Y2Rh3Ge5 in #72 was studied in r²SCAN (remark: the magnetic order is undecided), where its magnetic moment per formula unit equals 0.13 μB.
Within HSEsol, cerium vanadate in #141 (remark: in its own antiferromagnetic order) is found to have a net magnetic moment per f.u. of 0.00 μ_B.
Within r²SCAN+rVV10, Ca2YAgAsBr5 in #164 is found to have a net moment of 0.00 μB/formula unit.
CuAu-ordered Ga2SbAs in P-4m2 was studied in r²SCAN+rVV10, where its magnetic moment equals 0.00 μB/formula unit.
Within N12, CoNi3Pd2 in P3m1 (remark: another spin order may be lower) is found to have a net magnetic moment of 3.83 μB per formula unit.
Within PBE+U, VOCl in Pmmn (remark: other calculations of this phase find no net moment) is found to have a total spin moment per formula unit of 2.00 μB.
Within r²SCAN, alluaudite-type Na3In2(PO4)3 is found to have a net magnetic moment of 0.00 μB/formula unit.
Within r²SCAN, Hf5C4O in #12 is found to have a magnetic moment per formula unit of 0.00 μB.
BiGa2CrO6 in C2/c was studied in r²SCAN+U, where its net magnetisation equals 0.00 μB per formula unit.
Lu2Br2Cl in #12 was studied in HSE06+D3, where its total spin moment equals 0.00 μB/formula unit.
Ni8Pt6Ga in #2 was studied in r²SCAN, where its net moment per formula unit equals 7.82 μB.
Within GGA-PBE, Li4BO2I3 in #1 is found to have a net moment per formula unit of 0.00 μB.
Pb2SeBr2 in #164 was studied in r²SCAN+rVV10, where its net moment equals 0.00 μB/formula unit.
Within r²SCAN+rVV10, FeGeOSe in #29 is found to have a magnetic moment per formula unit of 0.00 μB.
Cd3Zn7Al4Se15 in #8 was studied in r²SCAN, where its total magnetic moment per formula unit equals 0.00 μB.
Within r²SCAN, GdHfRu6B4 in #47 is found to have a net magnetic moment of 6.47 μB per formula unit.
Ti3VO6 in #146 was studied in SCAN, where its magnetic moment equals 1.0 μB/formula unit.
Within HSE, GdC in #225 (remark: another spin order may be lower) is found to have a net moment of 7.08 μB/formula unit.
ZrVFe in Amm2 was studied in r²SCAN, where its net magnetic moment per f.u. equals 0.73 μ_B.
Within r²SCAN, Mg3Ta2N4 in #11 is found to have a total spin moment of 0.00 μB per formula unit.
NaLi3(NH2)4 in #82 was studied in HSE, where its total magnetic moment equals 0.00 μB/formula unit.
Within r²SCAN+rVV10, Ti(HPO3)2 in P-3 is found to have a net magnetisation of 0.00 μB per formula unit.
Within HSE, Zn2HfO4 in #148 is found to have a net moment per formula unit of 0.00 μB.
Within r²SCAN, SmMg2Zr in #225 (remark: 4f moments left out) is found to have a magnetic moment of 0.00 μB/formula unit.